Y2Au3Al4Sn (space group P-4m2), neutral antisite Al on the Y sublattice, 40-atom cell, from the pure elements by MS0 (remark: doubtful: it includes the strain energy of another functional's geometry) -> formation energy 3.59 eV
WGeAs (space group C2/m), neutral Ge interstitial, 36-atom cell, from the pure elements by DFT-PBEsol -> formation energy 4.01 eV
AgInTe2 (space group P-4m2), neutral missing Te atom, 32-atom cell, from the pure elements by r2SCAN+D4 -> formation energy 2.21 eV
La2MnIr3 (space group R-3m), neutral missing Mn atom, 24-atom cell, from the pure elements by DFT-PBEsol -> formation energy 1.42 eV
ZrTiN (space group C2/m), neutral missing Zr atom, 36-atom cell, from the pure elements by DFT-HSE06 (remark: doubtful: it includes the strain energy of another functional's geometry) -> formation energy 3.79 eV
Ba3Cu3Si2 (space group R-3m), neutral missing Si atom, 32-atom cell, from the pure elements by BEEF-vdW (remark: doubtful: it includes the strain energy of another functional's geometry) -> formation energy 2.20 eV
Ge4Si (space group I4_1/amd), neutral missing Ge atom (next to 4 Ge), 50-atom cell, Si-rich by MACE-MPA-0 (machine-learned potential) -> formation energy 1.90 eV
HfZrTi2Si8 (space group Pm), neutral Si vacancy (site 8 of 8), 24-atom cell, from the pure elements by DFT-PBEsol -> formation energy 1.76 eV
Nb2(PO4)3 (space group C2/c), neutral P vacancy, site 8f at 0.14 0.11 0.74, P-rich by DFT-r2SCAN -> formation energy 1.80 eV
Mg2Zn3S4Se (space group Cm), neutral Mg vacancy (next to 3 S and 1 Se), 30-atom cell, from the pure elements by WC (remark: doubtful: it includes the strain energy of another functional's geometry) -> formation energy 5.54 eV
SrAl2As2 (space group R-3m), neutral Al vacancy, 35-atom cell, from the pure elements by WC (remark: doubtful: it includes the strain energy of another functional's geometry) -> formation energy 2.29 eV
Ge7Si7C2 (space group Cm), neutral H interstitial, 32-atom cell, from the pure elements by SCAN+rVV10 (remark: doubtful: it includes the strain energy of another functional's geometry) -> formation energy 0.19 eV